Calculations on TlUO<sub>3</sub>Cl (P2<sub>1</sub>/m) with r2SCAN+rVV10 yield a distance to the convex hull of 14 meV per atom, an atomisation energy per atom of 5.59 eV atom⁻¹, a calculated density of 7.26 g/cm³ and a formation energy with SOC of -2.541 eV atom⁻¹. Calculations on CsGa<sub>3</sub>S<sub>5</sub> (P2<sub>1</sub>/c) (at 600 K) with r2SCAN+rVV10 yield a phonon frequency below which 50% of the heat is carried of 27 1/cm and a phonon frequency below which 90% of the heat is carried of 144 1/cm. With r2SCAN+rVV10 with HSE06 band edges, we obtain for the Sr<sub>2</sub>TiO<sub>4</sub>(001)/BeO(10-10) heterojunction a valence band step from BeO to Sr<sub>2</sub>TiO<sub>4</sub> of 1.52 eV and a conduction band step from BeO to Sr<sub>2</sub>TiO<sub>4</sub> of -4.54 eV. Calculations on ordered In<sub>0.8</sub>Ga<sub>0.2</sub>P<sub>0.8</sub>Sb<sub>0.2</sub> (Imm2) (at 4.5 GPa) with HSE06 (remark: without LO-TO splitting) yield a highest-frequency Γ mode without LO–TO splitting of 360 1/cm.